Calculated properties

[r2SCAN] orthorhombic BaPt2Sn (#59): total spin moment per formula unit = 0.00 μB
[HSEsol] trigonal YFe2S6 (#162) (remark: another spin order may be lower): M_tot per f.u. = 1.00 Bohr magnetons